Crystal & Space group & Theory & Result \\
\hline
Ba$_{2}$SnVO$_{6}$ & I4/mmm, tetragonal & r2SCAN+U & mean Bader charge (Ba) 1.58 e; mean Bader charge (Sn) 2.55 e; mean Bader charge (V) 2.22 e; mean Bader charge (O) -1.32 e \\
YTa$_{2}$B$_{6}$ & P6/mmm, hexagonal & r2SCAN & mean Bader charge (Y) 1.53 e; mean Bader charge (Ta) 1.50 e; mean Bader charge (B) -0.75 e \\
K$_{2}$Cr$_{2}$HAsO$_{10}$ & P3$_{2}$21, trigonal & r2SCAN & mean Bader charge (K) 0.90 e; mean Bader charge (Cr) 2.17 e; mean Bader charge (H) 0.67 e; mean Bader charge (As) 2.85 e; mean Bader charge (O) -0.97 e \\
Hf$_{2}$CuIn & I4/mmm, tetragonal & r2SCAN & mean Bader charge (Hf) 0.69 e; mean Bader charge (Cu) -0.76 e; mean Bader charge (In) -0.62 e \\
SrBi$_{2}$Se$_{4}$ & R$\bar{3}$m, rhombohedral & r2SCAN+rVV10 & mean Bader charge (Sr) 1.47 e; mean Bader charge (Bi) 1.14 e; mean Bader charge (Se) -0.94 e \\
MgRhAl11 & C2/m & r2SCAN & mean Bader charge (Mg) 1.55 e; mean Bader charge (Rh) -4.01 e; mean Bader charge (Al) 0.22 e \\
Mn$_{3}$Cr$_{9}$S$_{16}$ & R3m, rhombohedral & r2SCAN & mean Bader charge (Mn) 1.25 e; mean Bader charge (Cr) 1.40 e; mean Bader charge (S) -1.02 e \\
AgZnGa$_{5}$ & C2/c, monoclinic & r2SCAN & mean Bader charge (Ag) -0.50 e; mean Bader charge (Zn) 0.02 e; mean Bader charge (Ga) 0.10 e \\
La$_{4}$RuPt$_{2}$ & Pbam, orthorhombic & r2SCAN & mean Bader charge (La) 1.30 e; mean Bader charge (Ru) -1.82 e; mean Bader charge (Pt) -1.69 e \\
Rb$_{2}$Fe$_{4}$O$_{7}$ & P$\bar{3}$1m, trigonal & r2SCAN+U & mean Bader charge (Rb) 0.83 e; mean Bader charge (Fe) 1.85 e; mean Bader charge (O) -1.29 e \\
L10 platinum manganese & - & r2SCAN & mean Bader charge (Mn) 0.96 e; mean Bader charge (Pt) -0.96 e \\
Ca$_{2}$AuGa$_{7}$ & P4mm, tetragonal & r2SCAN & mean Bader charge (Ca) 1.42 e; mean Bader charge (Au) -1.30 e; mean Bader charge (Ga) -0.22 e \\
Ho-124 (Ba2HoCu4O8) & - & r2SCAN & mean Bader charge (Ba) 1.57 e; mean Bader charge (Ho) 2.20 e; mean Bader charge (Cu) 1.11 e; mean Bader charge (O) -1.22 e \\
ordered Sr$_{0.5}$Ca$_{0.5}$Te$_{0.5}$Se$_{0.5}$ & R3m, rhombohedral & r2SCAN+rVV10 & mean Bader charge (Sr) 1.48 e; mean Bader charge (Ca) 1.50 e; mean Bader charge (Te) -1.46 e; mean Bader charge (Se) -1.52 e \\
tin(II) hydroxide chloride & C2/m, monoclinic & r2SCAN+rVV10 & mean Bader charge (Sn) 1.42 e; mean Bader charge (O) -1.28 e; mean Bader charge (H) 0.60 e; mean Bader charge (Cl) -0.74 e \\